Computed values

Ta3V5O20 (space group P1, No. 1); r2SCAN+U, of the electrons alone, at long wavelengths; linear birefringence: 0.182; real part of the refractive index: 2.145
hafnium titanate (space group P-1, No. 2); r2SCANh, of the electrons alone, at long wavelengths; linear birefringence: 0.127; real part of the refractive index: 2.241; vs expt.: HfTiO4 (orthorhombic, Pbcn): refractive index 2.08 (film, at 550 nm, as deposited, XPS Hf:Ti 0.48:0.52)
YVO3 (space group Pnma, No. 62); HSE06, on the structure from r2SCAN+U, of the electrons alone, at long wavelengths; linear birefringence: 0.042
Ba3AlO4F (space group I4/mcm, No. 140); r2SCAN, of the electrons alone, at long wavelengths; linear birefringence: 0.013; real part of the refractive index: 1.871
zinc-blende MgSe (space group F-43m); r2SCANh, of the electrons alone, at long wavelengths; linear birefringence: 0.000; real part of the refractive index: 2.037; vs expt.: MgSe (rock salt, Fm-3m): refractive index 2.44 (at 589 nm)
TiGeO4 (space group P21/c, No. 14); r2SCAN, of the electrons alone, at long wavelengths; linear birefringence: 0.162; real part of the refractive index: 2.358
KCN3 (space group P1, No. 1); HSE06, of the electrons alone, at long wavelengths; linear birefringence: 0.311; real part of the refractive index: 1.521
K2SrP4O12 (space group I-4); PBE0, of the electrons alone, at long wavelengths; linear birefringence: 0.018; real part of the refractive index: 1.502
LiAgTiO3 (space group C2/c, No. 15); HSE06, of the electrons alone, at long wavelengths; linear birefringence: 0.122; real part of the refractive index: 2.337
CALYO (space group I4mm, No. 107); r2SCAN, of the electrons alone, at long wavelengths; linear birefringence: 0.032; real part of the refractive index: 1.953; vs expt.: CaYAlO4 (I4/mmm): refractive index 1.9077 (at 589 nm, middle principal value)
Ba6La2Al4O15 (space group Cc); r2SCAN, of the electrons alone, at long wavelengths; linear birefringence: 0.010; real part of the refractive index: 1.937